First-principles data

According to DFT (r2SCAN), the complex formed by a substitutional N impurity at the O site and a substitutional Nb impurity at the Sn site in rutile SnO2 (P42/mnm) has an E(+/0) - E_VBM of 0.57 eV.